Li2LuON in P3m1 by r2SCAN => density 6.94 g/cm³, energy above competing phases 87 meV/atom, cohesive energy 4.95 eV/atom
GdZrH4 in P4/mmm by r2SCAN => density 6.62 g/cm³, energy above competing phases 9 meV/atom, cohesive energy 3.85 eV/atom, states at Fermi level 0.14 per eV per atom
Mg2Ir3As in P63/mmc by PBEsol => density 12.28 g/cm³, states at Fermi level 0.54 per eV per atom
Sc5Ta3N6 in R-3m by r2SCAN => density 8.24 g/cm³, energy above competing phases 21 meV/atom, cohesive energy 6.94 eV/atom, states at Fermi level 0.19 per eV per atom
TlIrO3 in P63/mmc by r²SCAN+rVV10 => density 9.69 g/cm³, energy above competing phases 234 meV/atom, cohesive energy 4.39 eV/atom, states at Fermi level 0.57 per eV per atom
Ba3V2S8 in R-3m, no spin by PBE => density 3.18 g/cm³, cohesive energy 4.36 eV/atom
Ni2Be5 in P6/mmm by r2SCAN => density 4.58 g/cm³, energy above competing phases 130 meV/atom, cohesive energy 4.24 eV/atom, states at Fermi level 0.43 per eV per atom
La2Ge2S in R-3m by r²SCAN+rVV10 => density 6.17 g/cm³, energy above competing phases 24 meV/atom, cohesive energy 5.37 eV/atom, states at Fermi level 0.35 per eV per atom
CrZrF6 in P-1 by r²SCAN+U => density 3.35 g/cm³, energy above competing phases 35 meV/atom
Y3TiBi5 in P63/mcm by r2SCAN => density 9.13 g/cm³, energy above competing phases 82 meV/atom, cohesive energy 3.88 eV/atom, states at Fermi level 0.35 per eV per atom
MnCo2 in P-3m1 by r2SCAN => density 8.22 g/cm³, energy above competing phases -55 meV/atom, cohesive energy 4.37 eV/atom, states at Fermi level 0.18 per eV per atom
Ac2O2S in I4/mmm by r2SCAN => density 7.89 g/cm³, energy above competing phases 65 meV/atom, cohesive energy 6.48 eV/atom
LiMg2MnO4 in Imma by r²SCAN+U => density 4.03 g/cm³, states at Fermi level 0.06 per eV per atom
CaMg2I3Br3 in P31m by r²SCAN+rVV10 => density 4.06 g/cm³, cohesive energy 3.27 eV/atom
LaPd2Si2 in I4/mmm by PBEsol => density 7.60 g/cm³, states at Fermi level 0.51 per eV per atom
MgIn2S4 in P3m1 by r2SCAN => density 3.74 g/cm³; vs experiment: MgIn2S4 (spinel, Fd-3m): density 4.132 g/cm³ (X-ray density)